{"formula": "tetragonal ScPd2Sb", "sg": "I4/mmm", "xc": "PBEsol", "remark": "doubtful", "directionally averaged bare plasma frequency [eV]": 1.746, "intraband plasma frequency ωp (E ∥ ab) [eV]": 1.728}